DFT results

Ca1 Ni1 Si1 in #14 by r2SCAN => modulus of elasticity in shear 33 GPa, Young's modulus (Y) 84 GPa
Au1 K3 Sn4 in #59 by r2SCAN => energy above the ground-state hull 0.0 meV/atom, cohesive energy 2.76 eV per atom, crystallographic density D$_x$ 4.51 g cm⁻³, energy of formation including the spin-orbit interaction -0.387 eV per atom